DFT results

## Zn2MnPuO6 (C2/c)
r²SCAN+U results
calculated bandgap: 1.11 eV

## C6H4BrNO3 (P21/c)
hybrid DFT (HSE06) results
calculated bandgap: 2.26 eV